Simulation summary

r2SCAN+rVV10 predicts that Ag2MgAsSe4 (space group I-4) has a mean net atomic charge of Ag from Bader analysis of 0.33 e, a mean net atomic charge of Mg from Bader analysis of 1.64 e, a mean net atomic charge of As from Bader analysis of 0.64 e and a mean net atomic charge of Se from Bader analysis of -0.74 e.
r2SCAN gives LiIO3 (space group P4_2/n) a mean net atomic charge of Li from Bader analysis of 0.91 e, a mean net atomic charge of I from Bader analysis of 2.69 e and a mean net atomic charge of O from Bader analysis of -1.20 e.
r2SCAN+rVV10 gives Ba2CuS3 (space group Immm) a mean net atomic charge of Ba from Bader analysis of 1.46 e, a mean net atomic charge of Cu from Bader analysis of 0.57 e and a mean net atomic charge of S from Bader analysis of -1.16 e.
r2SCAN gives YRe4B4 (space group P4_2/nmc) a mean net atomic charge of Y from Bader analysis of 1.73 e, a mean net atomic charge of Re from Bader analysis of 0.12 e and a mean net atomic charge of B from Bader analysis of -0.55 e.
r2SCAN+rVV10 gives CaLaAuSe3 (space group Cmcm) a mean net atomic charge of Ca from Bader analysis of 1.53 e, a mean net atomic charge of La from Bader analysis of 1.81 e, a mean net atomic charge of Au from Bader analysis of -0.28 e and a mean net atomic charge of Se from Bader analysis of -1.02 e.
r2SCAN gives Mg3Au2Zn (space group P4/mmm) a mean net atomic charge of Mg from Bader analysis of 1.60 e, a mean net atomic charge of Au from Bader analysis of -1.77 e and a mean net atomic charge of Zn from Bader analysis of -1.24 e.
r2SCAN predicts that Am2Ge (space group P-62m) has a mean net atomic charge of Am from Bader analysis of 0.85 e and a mean net atomic charge of Ge from Bader analysis of -1.69 e.
r2SCAN+rVV10 predicts that C14H16N2NiO6 (space group P2_1/c) has a mean net atomic charge of N from Bader analysis of -1.33 e, a mean net atomic charge of H from Bader analysis of 0.22 e, a mean net atomic charge of Ni from Bader analysis of 1.34 e, a mean net atomic charge of C from Bader analysis of 0.38 e and a mean net atomic charge of O from Bader analysis of -1.27 e.